DFT-r2SCAN predicts that interstitial beryllium in V3B2 [P4/mbm, tetragonal] (remark: with one B atom pushed out of its site, with the framework broken) has an Eb of one added Be atom of -3.90 eV.